DFT results

Within r2SCAN+rVV10 and r2SCAN, SrAg2SnSe3S in P1 (remark: signs depend on the cell's orientation) is found to have a d31 of 1.1 pC/N, a d32 of 1.5 pC/N, a d33 of -1.7 pC/N, a d34 of 8.2 pC/N, a d35 of -12.2 pC/N and a d36 of -4.9 pC/N. Within r2SCAN with HSE06 band edges, a vacancy on the Sn sublattice (V_Sn) in chalcopyrite P2SnZn in I-42d (at the allowed chemical potentials that minimize its formation energy) (remark: further charges may be stable) is found to have a formation energy ΔEf with the Fermi level at the center of the bandgap of 1.97 eV. the Ba-Ir-Au compound Ba12Ir2Au5 in C2/m was studied in r2SCAN meta-GGA, where its nearest-neighbour Ba–Ir distance equals 2.97 Å and its nearest-neighbour Ba–Au distance equals 3.21 Å. C10H18O6Zn in P21/c was studied in r2SCAN with spin–orbit coupling, where its valence-band spin-splitting energy equals 0.00 meV, its spin-splitting coefficient αVB equals 0.00 eV Å, its conduction-band spin splitting equals 0.00 meV and its spin-splitting parameter α of the conduction band equals 0.00 eV Å. Within HSE06 with spin–orbit coupling, Sb2Se2Te in R3m is found to have a S (undoped, τ ∝ 1/DOS, 300 K) of -80 μV K⁻¹, a S (undoped, τ ∝ 1/DOS, 600 K) of -132 μV K⁻¹ and a S (undoped, τ ∝ 1/DOS, 900 K) of -133 μV K⁻¹. Cd5Ga2Se8 (cadmium gallium selenide) in I-4m2 was studied in r2SCAN with spin–orbit coupling, where its SOC-corrected r2SCAN band gap equals 1.22 eV. Within r2SCAN shifted to the HSE06 gap, CsBaRhF6 in F-43m is found to have a long-wavelength limit of the optical refractive index n∞ of 1.61, an ε∞ of 2.60, a refractive index at a wavelength of 589 nm of 1.63, an Abbe number of 65, a photon energy at which the direct absorption coefficient reaches 1 μm⁻¹ of 4.99 eV and a calculated offset of the absorption onset above the band gap of 0.35 eV. Te (10-10) (P3121) on a PbTi3O7 (100) (P21/m) substrate was studied in r2SCAN+rVV10, where its work of separation (WoS) equals 0.293 J/m^2, its closest atomic contact across the interface equals 2.80 Å and its dipole-induced potential shift at the interface equals 0.113 eV.